{"formula": "amorphous SiC:H (43 at.% Si, 36 at.% C and 21 at.% H, mass density 2.448 g cm⁻³)", "xc": "r2SCAN with HSE06's shift", "remark": "a learned potential made the glass; this method failed a lab check: refractive index", "optical constant n at 633 nm": 2.674}